Calculated properties

Task: estimate the r2SCAN+SOC result for RhPdPt₂ (R3̄m).
Answer: magnetocrystalline anisotropy constant 12.1 MJ/m³, magnetocrystalline anisotropy energy 4.5 meV per magnetic atom, μ₀H_a 71 T, κ (magnetic hardness) 9.17, upper limit of the energy product 36 kJ/m³ and spin-only saturation magnetization μ₀M_s 0.43 T

Q: What does r2SCAN+SOC give for CuMnInSe₃ (Cm)?
A: The magnetocrystalline anisotropy constant is 0.098 MJ/m³ and the magnetocrystalline anisotropy energy is 0.090 meV per magnetic atom.

Q: What does r2SCAN+SOC give for Fe₃Rh₂ (R3̄m)?
A: The magnetocrystalline anisotropy constant is 0.51 MJ/m³, the magnetocrystalline anisotropy energy is 0.069 meV per magnetic atom, the μ₀H_a is 0.63 T, the κ (magnetic hardness) is 0.40, the upper limit of the energy product is 695 kJ/m³ and the spin-only saturation magnetization μ₀M_s is 2.01 T.
Experimentally, Fe0.6Rh0.4 (alloy) has a saturation moment per atom of 2.26 μB (0 K).

Q: What does r2SCAN+SOC give for Mn₂Cu₄InSn (R3̄m)?
A: The magnetocrystalline anisotropy constant is 0.021 MJ/m³, the magnetocrystalline anisotropy energy is 0.0078 meV per magnetic atom and the spin-only saturation magnetization μ₀M_s is 0.80 T.

Task: estimate the r2SCAN+SOC result for MnSn₄Se₅ (I4).
Answer: magnetocrystalline anisotropy constant 0.0037 MJ/m³ and magnetocrystalline anisotropy energy 0.0060 meV per magnetic atom

Q: What does r2SCAN+SOC give for RbMnW2O8 (C2/m)?
A: The magnetocrystalline anisotropy constant is 1.24 MJ/m³ and the magnetocrystalline anisotropy energy is 1.6 meV per magnetic atom.

Task: estimate the r2SCAN+SOC result for TiTaFeRu (F-43m).
Answer: magnetocrystalline anisotropy constant 0.63 MJ/m³ and magnetocrystalline anisotropy energy 0.23 meV per magnetic atom

Task: estimate the r2SCAN+SOC result for D019 Co₃Pt.
Answer: magnetocrystalline anisotropy constant -1.86 MJ/m³, magnetocrystalline anisotropy energy -0.19 meV per magnetic atom and spin-only saturation magnetization μ₀M_s 1.46 T
In experiments on Co3Pt (P63/mmc), the magnetic anisotropy constant is 2 MJ/m³ (hcp, uniaxial Ku, rounded to one digit) and the saturation magnetisation is 1.382 T (hexagonal).

Task: estimate the r2SCAN+SOC result for paraelectric hexagonal YMnO₃ (P6₃/mmc).
Answer: magnetocrystalline anisotropy constant -1.41 MJ/m³ and magnetocrystalline anisotropy energy -0.55 meV per magnetic atom
Experiment gives YMnO3 (hexagonal, P63cm) a magnetic anisotropy constant of -3.2 MJ/m³ (single crystal, uniaxial K1, derived assuming g = 2.0 and very small K2, antiferromagnetic resonance).

Task: estimate the r2SCAN+SOC result for Fe₅B₆ (Cmmm).
Answer: magnetocrystalline anisotropy constant 0.43 MJ/m³, magnetocrystalline anisotropy energy 0.047 meV per magnetic atom, μ₀H_a 0.89 T, κ (magnetic hardness) 0.60, upper limit of the energy product 301 kJ/m³ and spin-only saturation magnetization μ₀M_s 1.23 T

Q: What does r2SCAN+SOC give for Hf₃FeZn₂ (Cmmm)?
A: The magnetocrystalline anisotropy constant is 0.77 MJ/m³ and the magnetocrystalline anisotropy energy is 0.50 meV per magnetic atom.

Task: estimate the r2SCAN+SOC result for BaPbMnSe3 (Cmcm).
Answer: magnetocrystalline anisotropy constant 0.038 MJ/m³ and magnetocrystalline anisotropy energy 0.041 meV per magnetic atom

Q: What does r2SCAN+SOC give for K2CuF8 (C2/m)?
A: The magnetocrystalline anisotropy constant is 0.11 MJ/m³, the magnetocrystalline anisotropy energy is 0.11 meV per magnetic atom and the spin-only saturation magnetization μ₀M_s is 0.07 T.

Q: What does r2SCAN+SOC give for Zr₅NbMn₆ (Immm)?
A: The magnetocrystalline anisotropy constant is 0.33 MJ/m³, the magnetocrystalline anisotropy energy is 0.077 meV per magnetic atom, the μ₀H_a is 1.0 T, the κ (magnetic hardness) is 0.81, the upper limit of the energy product is 128 kJ/m³ and the spin-only saturation magnetization μ₀M_s is 0.80 T.

Q: What does r2SCAN+SOC give for Ti₂Mn₂RhIrAl₂ (P4̄m2)?
A: The magnetocrystalline anisotropy constant is 0.51 MJ/m³ and the magnetocrystalline anisotropy energy is 0.35 meV per magnetic atom.

Task: estimate the r2SCAN+SOC result for RhPd₂Pt₂ (C2/m).
Answer: magnetocrystalline anisotropy constant 3.44 MJ/m³, magnetocrystalline anisotropy energy 1.6 meV per magnetic atom, μ₀H_a 20 T, κ (magnetic hardness) 4.86, upper limit of the energy product 36 kJ/m³ and spin-only saturation magnetization μ₀M_s 0.43 T

Q: What does r2SCAN+SOC give for Rh3Pt7 (C2/m)?
A: The magnetocrystalline anisotropy constant is 1.09 MJ/m³, the magnetocrystalline anisotropy energy is 0.34 meV per magnetic atom, the μ₀H_a is 6.5 T, the κ (magnetic hardness) is 2.80, the upper limit of the energy product is 35 kJ/m³ and the spin-only saturation magnetization μ₀M_s is 0.42 T.

Q: What does r2SCAN+SOC give for Cr₂AlB₆ (P6/mmm)?
A: The magnetocrystalline anisotropy constant is -0.52 MJ/m³, the magnetocrystalline anisotropy energy is -0.12 meV per magnetic atom and the spin-only saturation magnetization μ₀M_s is 0.57 T.

Task: estimate the r2SCAN+SOC result for Ni3FeTe4 (P-43m).
Answer: magnetocrystalline anisotropy constant 0.11 MJ/m³ and magnetocrystalline anisotropy energy 0.13 meV per magnetic atom

Task: estimate the r2SCAN+SOC result for Zn₂Mn(PO₄)₂ (P2₁/c).
Answer: magnetocrystalline anisotropy constant 0.034 MJ/m³ and magnetocrystalline anisotropy energy 0.035 meV per magnetic atom

Q: What does r2SCAN+SOC give for Zr₂V₃Fe (P6₃/mmc)?
A: The magnetocrystalline anisotropy constant is -0.80 MJ/m³ and the magnetocrystalline anisotropy energy is -0.12 meV per magnetic atom.

Task: estimate the r2SCAN+SOC result for Fr2CrF5 (P4/mmm).
Answer: magnetocrystalline anisotropy constant -0.020 MJ/m³

Q: What does r2SCAN+SOC give for Zn₂FeSbO₆ (R3)?
A: The magnetocrystalline anisotropy constant is 0.045 MJ/m³ and the magnetocrystalline anisotropy energy is 0.030 meV per magnetic atom.

Task: estimate the r2SCAN+SOC result for Fe₂GaCl₈ (Cm).
Answer: magnetocrystalline anisotropy constant 0.14 MJ/m³, magnetocrystalline anisotropy energy 0.12 meV per magnetic atom, μ₀H_a 0.94 T, κ (magnetic hardness) 1.12, upper limit of the energy product 28 kJ/m³ and spin-only saturation magnetization μ₀M_s 0.38 T

Task: estimate the r2SCAN+SOC result for infinite-layer SrFeO₂.
Answer: magnetocrystalline anisotropy constant -3.09 MJ/m³ and magnetocrystalline anisotropy energy -1.1 meV per magnetic atom

Q: What does r2SCAN+SOC give for KLi₂PbF₈ (P1̄)?
A: The magnetocrystalline anisotropy constant is 0.015 MJ/m³, the magnetocrystalline anisotropy energy is 0.0078 meV per magnetic atom and the spin-only saturation magnetization μ₀M_s is 0.07 T.

Q: What does r2SCAN+SOC give for Ti2MnCoPt2Ga2 (P-4m2)?
A: The magnetocrystalline anisotropy constant is -0.95 MJ/m³, the magnetocrystalline anisotropy energy is -0.34 meV per magnetic atom and the spin-only saturation magnetization μ₀M_s is 0.12 T.

Task: estimate the r2SCAN+SOC result for Ca₂MnPt₃ (R3̄m).
Answer: magnetocrystalline anisotropy constant -5.47 MJ/m³ and magnetocrystalline anisotropy energy -3.8 meV per magnetic atom

Task: estimate the r2SCAN+SOC result for VFe₂Zn (P4/mmm).
Answer: magnetocrystalline anisotropy constant -1.12 MJ/m³ and magnetocrystalline anisotropy energy -0.12 meV per magnetic atom

Task: estimate the r2SCAN+SOC result for Na3In3VCl8 (R-3m).
Answer: magnetocrystalline anisotropy constant -0.0011 MJ/m³, magnetocrystalline anisotropy energy -0.0027 meV per magnetic atom and spin-only saturation magnetization μ₀M_s 0.09 T

Q: What does r2SCAN+SOC give for MgCo₃O₆ (C2)?
A: The magnetocrystalline anisotropy constant is 0.40 MJ/m³ and the magnetocrystalline anisotropy energy is 0.24 meV per magnetic atom.

Task: estimate the r2SCAN+SOC result for Ca₂ScMn₆Si₆ (I4/mmm).
Answer: magnetocrystalline anisotropy constant 0.40 MJ/m³ and magnetocrystalline anisotropy energy 0.10 meV per magnetic atom